| compound | symmetry | system | theory | computed bandgap energy [eV] | experiment |
|---|---|---|---|---|---|
| Ni2MnGa | I4/mmm | at 15 GPa | PBEsol | 0.00 | Ni2MnGa (phase not stated) at ambient pressure: band gap = 0 eV (metallic, no gap) |
| Ir3PtAl4 | P4/mmm | (110) surface, 10.3 Å film | HSE06 | 0.00 | - |
| orthorhombic ordered Mg₀.₂₅Zn₀.₇₅S₀.₅Se₀.₅ | Pmm2 | - | DD-r2SCANH+SOC | 3.37 | - |
| monoclinic ordered Hg₀.₂Zn₀.₈Se₀.₂Te₀.₈ | Cm | +1.5% biaxial strain parallel to (001), zero out-of-plane strain | r2SCAN | 0.84 | - |
| orthorhombic HfNbGe₂ | Imm2 | - | HSE03 | 0.00 | - |
| T2-MgAl₂C₂ | - | - | evGW0 | 2.81 | - |
| C17H16O2S | P-1 | - | HSE06 | 3.87 | - |
| monoclinic PbFe(TeO₃)₂ | C2/c | - | HSE06 | 2.37 | - |